## ZnBe4Te5 (space group P3m1, No. 156)
hybrid DFT (HSE06) results
calculated minimum direct energy gap: 3.24 eV

## NiCu4Al2 (space group I4mm, No. 107)
EAM (force field) results
remark: doubtful: it relaxed to a cell whose proportions differ from the given one's by over 8%
lowest optical phonon frequency at Γ (imaginary shown as negative): 77.04 cm-1

## BaRhIn3 (space group Cmmm, No. 65)
DFT (r2SCAN) results
In 5p orbital occupancy per atom: 2.2
DOS-weighted average of E − E_F over occupied In 5p states: -2.71 eV

## CrSAt (space group Pmmn, No. 59)
r2SCAN+rVV10 results
monolayer EA: 4.75 eV
net magnetisation M of the isolated layer: 3 μB per formula unit
layer thickness between outermost atomic planes: 6.13 angstrom
interlayer distance in the bulk crystal: 9.08 angstrom
shortest distance between atoms in adjacent layers: 4.22 angstrom

## TaPt6Sn (space group P4/mmm, No. 123)
vdW-DF results
mean atomic volume: 17.2 Å3/atom

## In3AsS3 (space group Cm), holes
r2SCAN with spin–orbit coupling results
remark: The undoped crystal's own electrons and holes change the coefficient by 10 μV/K or more up to 10¹⁹ per cm³ at 900 K, and the second set's often at heavier doping and lower temperature too. Those values hang on the gap, and on giving electrons and holes the same relaxation time. r2SCAN usually makes a gap too narrow. HSE06 gives these bands a gap of 1.25 eV
maximum power factor per unit relaxation time (PF/τ) at 300 K: 14 ×10¹⁰ W/(m K² s)
maximum power factor per unit relaxation time (PF/τ) at 600 K: 23 ×10¹⁰ W/(m K² s)
maximum power factor per unit relaxation time (PF/τ) at 900 K: 27 ×10¹⁰ W/(m K² s)

## Cd3ZnTe3S (space group Pmm2, No. 25), uniaxial strain ∥ [001]: +2%, transverse dimensions constant
Stillinger-Weber (force field) results
remark: without LO-TO splitting
highest optical phonon frequency at Γ: 385 cm-1

## Ag2SiS3 (space group Cmc21, No. 36)
r2SCAN+D3(BJ)-ATM results
remark: without LO-TO splitting
highest optical phonon frequency at Γ: 576 cm-1

## Na3AuO (space group Pm-3m, No. 221), +1% isotropic strain within the (001) plane
WC results
mean atomic volume: 19.0 Å3/atom

## Ta3ZnN (space group Cmcm, No. 63)
DFT (r2SCAN) results
calculated band gap E_g: 0.00 eV

## B7C74H19 glass (at.%, ρ = 2.886 g/cm³)
r2SCAN+rVV10 results
remark: a learned potential made the glass; the glass is under strong stress
minimum thermal conductivity κ_min at 300 K from the Cahill model: 1.9 W/m-K
Cahill–Pohl κ_min(T → ∞): 5.9 W/m-K
longitudinal acoustic (LA) sound velocity v_LA: 15.2 km/s
transverse elastic wave velocity: 9.18 km/s

## BaAs2 (space group Pc, No. 7)
r2SCAN and r2SCAN+rVV10 results
electronic contribution to the dielectric constant: 12.0
phonon contribution to the static permittivity: 7.63
index of refraction (n): 3.47
double refraction: 0.725
reflectivity below the band gap: 0.305
electronic polarizability volume: 16.6 Å³ per formula unit